DFT results

[r2SCAN+U+rVV10] Mg₃VCl₈ in R3̄m, #166: energy separation to the next valence band of the same spin = 0.03 eV
[r2SCAN+U] Li₃Mg₂WO₆ in C2/m, #12: energy separation to the next valence band of the same spin = 2.21 eV
[r2SCAN+U+rVV10] CsHgNiCl₆ in C2, #5: energy separation to the next valence band of the same spin = 0.01 eV
[DFT-r2SCAN] LiIrF₆ in R3̄, #148: energy separation to the next valence band of the same spin = 0.03 eV
[DFT-r2SCAN] Tl2MnTe3O12 in R-3m: energy separation to the next valence band of the same spin = 0.00 eV
[r2SCAN+U] ordered Sr₁.₅Ca₀.₅MnO₄ in P4mm, #99: energy separation to the next valence band of the same spin = 0.00 eV
[DFT-r2SCAN] AgCu₂F₆ in P2₁/c, #14: energy separation to the next valence band of the same spin = 0.00 eV
[r2SCAN+U] Ra₂CeReO₆ in Fm3̄m, #225: energy separation to the next valence band of the same spin = 0.48 eV
[r2SCAN+rVV10] C₁₆H₂₀Fe₄MoN₄O₂₀ in I4̄2m, #121: energy separation to the next valence band of the same spin = 1.43 eV
[r2SCAN+rVV10] K₄LaCe₃S₈ in R3̄m, #166: energy separation to the next valence band of the same spin = 0.00 eV, energy distance to the opposite-spin VBM = 2.06 eV
[r2SCAN+rVV10] KCu2TeCl8 in P-1: energy separation to the next valence band of the same spin = 0.29 eV
[r2SCAN+U] Na₂Ni₅O₁₀ in P1̄, #2: energy separation to the next valence band of the same spin = 0.11 eV
[DFT-r2SCAN] La4Cu2ZnMoO12 in C2/m: energy separation to the next valence band of the same spin = 0.00 eV
[r2SCAN+rVV10] Cu(BF₄)₂ in C2/m, #12: energy separation to the next valence band of the same spin = 0.68 eV, energy distance to the opposite-spin VBM = 0.81 eV
[r2SCAN+rVV10] MnGaAlSe₄ in I4̄, #82: energy separation to the next valence band of the same spin = 0.11 eV
[DFT-r2SCAN] α-AgCuPO₄: energy separation to the next valence band of the same spin = 0.00 eV
[DFT-r2SCAN] Tl3AgMg2F9 in C2/m: energy separation to the next valence band of the same spin = 0.11 eV
[r2SCAN+rVV10] Na₂CaNpSe₄ in P2/m, #10: energy separation to the next valence band of the same spin = 0.08 eV